Computed values

crystal  space group  theory  result
KCu5Si3  Cmcm  PBEsol  formation enthalpy -0.04 eV/atom
MnPd6In3  P21/m  r2SCAN  indium 5p occupation number per atom 2.1; mean energy of the filled indium 5p states measured from the Fermi level -3.80 eV